Computed values

Compound & Symmetry & Theory & Result \\
\hline
TiMo$_2$C$_2$ & C2/c & r2SCAN & unit cell volume 234.0 Å³; number of atoms in the cell 20; volume per atom 11.70 Å³ \\
Gd$_2$Rh$_6$BC & Fm$\bar{3}$m & MACE-MPA-0 (machine-learned potential) & unit cell volume 594.3 Å³; number of atoms in the cell 40 \\
BaAgAs & P6$_3$/mmc & optB88-vdW & unit cell volume 172.8 Å³; number of formula units Z 2; volume per atom 28.79 Å³ \\
TiSiC$_2$ & P$\bar{4}$m2 & MACE-MPA-0 (machine-learned potential) & unit cell volume (Z = 2) 94.47 Å³ \\
Hf$_2$NbAg & P4/mmm & HSE06 & unit cell volume 80.31 Å³; number of formula units Z 1 \\
bcc Pt & - & r2SCAN & unit cell volume (2 atoms) 30.96 Å³ \\
zinc-blende CdSe & F$\bar{4}$3m & MACE-MPA-0+D3(BJ) (machine-learned potential) & unit cell volume 231.5 Å³; number of atoms in the cell 8; volume per atom 28.94 Å³ \\
Hf$_4$TaSb$_4$ & I4/m & r2SCAN & unit cell volume 437.8 Å³; number of atoms in the cell 18; volume per atom 24.32 Å³ \\
rock-salt GaN & - & PBEsol & unit cell volume 75.30 Å³; number of formula units Z 4 \\
Ti$_4$Mn$_3$Pt & Pmmm & r2SCAN & unit cell volume 110.7 Å³; number of atoms in the cell 8 \\
Bi$_2$MnAlO$_6$ & P4/mmm & r2SCAN & unit cell volume (10 atoms) 111.5 Å³; volume per atom 11.15 Å³ \\
Cd3SbI3 & Pm & MACE-MPA-0 (machine-learned potential) & unit cell volume (7 atoms) 304.7 Å³ \\